First-principles data

Q: What does HSE06+BSE give for orthorhombic YF₃ (yttrium trifluoride) in Pmmn?
A: The binding energy of the lowest Q = 0 exciton is 1.311 eV, the energy of the first bright exciton is 7.926 eV and the refractive index at λ = 589 nm from the Bethe–Salpeter equation is 1.673.
Measurements on YF3 (Pnma) find a refractive index of 1.46 (at 2500 nm).